Computed values

SrGeTeO6 (P312, trigonal), (11-22)-oriented surface, O-terminated, with 2 O beneath by DFT (r2SCAN) => surface energy 1.04 J/m^2
La8MgNi2Al (Imm2, orthorhombic) by DFT (r2SCAN) => calculated bandgap 0.00 eV
HfZr2Ni4Bi2Sb2 (I-42m, tetragonal) by DFT (r2SCAN) => Hf RMS displacement per axis at 0 K 0.030 Å, Zr RMS displacement per axis at 0 K 0.034 Å, Ni RMS displacement per axis at 0 K 0.040 Å, Bi RMS displacement per axis at 0 K 0.031 Å, Sb RMS displacement per axis at 0 K 0.033 Å
Mg2GaPN4 (Pmn21, orthorhombic), Si_Ga, at the chemical potential limit most favorable to the defect by r2SCAN with HSE06 band edges => ΔHf (EF = E_VBM + Eg/2) 0.70 eV